| compound | symmetry | theory | remark | result | expt. |
|---|---|---|---|---|---|
| I<sub>4</sub>TlY | #12 | r2SCAN+rVV10 | - | energy above hull 43 meV/atom; cohesive energy 3.38 eV/atom; density 5.17 g/cm³; formation energy with spin-orbit coupling -1.250 eV/atom | - |
| CdCl2-type I<sub>2</sub>Ni | - | r2SCAN+U+rVV10 | - | energy above hull 0.0 meV/atom; density 5.79 g/cm³; formation energy with spin-orbit coupling -0.267 eV/atom | density 5.83 g/cm³ (hexagonal), formation enthalpy -86 kJ/mol (298 K) |
| CaMg<sub>2</sub>P<sub>2</sub> | #164 | r²SCAN | - | energy above hull 0.0 meV/atom; cohesive energy 3.60 eV/atom; density 2.32 g/cm³ | - |
| F<sub>6</sub>Hg<sub>3</sub>O<sub>2</sub>V | #12 | r2SCAN+U+rVV10 | - | energy above hull 0.0 meV/atom; density 7.87 g/cm³; formation energy with spin-orbit coupling -1.885 eV/atom | - |
| C<sub>40</sub>H<sub>24</sub>F<sub>4</sub>N<sub>2</sub>O<sub>8</sub>Rh<sub>2</sub> | #2 | r2SCAN+rVV10 | - | energy above hull 264 meV/atom; cohesive energy 5.43 eV/atom; density 1.66 g/cm³ | - |
| FHNiO | #160 | r2SCAN+U+rVV10 | - | energy above hull 17 meV/atom; density 4.08 g/cm³ | - |
| C<sub>2</sub>CuRb | #131 | r²SCAN | - | energy above hull 264 meV/atom; cohesive energy 4.74 eV/atom; density 2.88 g/cm³ | - |
| Sr4GeSe5 | I4 | r2SCAN+rVV10 | - | energy above hull 57 meV/atom; cohesive energy 4.44 eV/atom; density 4.64 g/cm³ | - |
| ordered Ga<sub>0.75</sub>Al<sub>0.25</sub>Sb | #215 | r2SCAN+rVV10 | - | energy above hull 2 meV/atom; cohesive energy 3.21 eV/atom; density 5.24 g/cm³; formation energy with spin-orbit coupling -0.211 eV/atom | - |
| LiO<sub>4</sub>RbW | #9 | r²SCAN | - | energy above hull 0.0 meV/atom; cohesive energy 5.50 eV/atom; density 4.35 g/cm³; formation energy with spin-orbit coupling -2.401 eV/atom | - |
| O<sub>5</sub>PbSiTi | #15 | r²SCAN | - | energy above hull 20 meV/atom; cohesive energy 6.01 eV/atom; density 6.06 g/cm³; formation energy with spin-orbit coupling -2.667 eV/atom | - |
| KNa<sub>2</sub>NpO<sub>5</sub> | #71 | r²SCAN | - | energy above hull 39 meV/atom; cohesive energy 4.78 eV/atom; density 4.78 g/cm³; formation energy with spin-orbit coupling -2.422 eV/atom | - |
| NdNiB5O10 | P21/c | r2SCAN+U | 4f levels left out | energy above hull 0.0 meV/atom; density 4.46 g/cm³; net moment without 4f moments 2 μB per formula unit | - |
| H<sub>2</sub>Na<sub>3</sub>O<sub>6</sub>Os | #11 | r²SCAN | - | energy above hull 0.0 meV/atom; cohesive energy 4.22 eV/atom; density 4.32 g/cm³; formation energy with spin-orbit coupling -1.463 eV/atom | - |
| C<sub>12</sub>H<sub>12</sub>Cl<sub>3</sub>NO<sub>2</sub> | #2 | r2SCAN+rVV10 | - | energy above hull 303 meV/atom; cohesive energy 4.68 eV/atom; density 1.66 g/cm³ | - |
| BaCl<sub>8</sub>Ga<sub>2</sub>Hg | #148 | r2SCAN+rVV10 | - | energy above hull 74 meV/atom; cohesive energy 3.26 eV/atom; density 3.58 g/cm³; formation energy with spin-orbit coupling -1.627 eV/atom | - |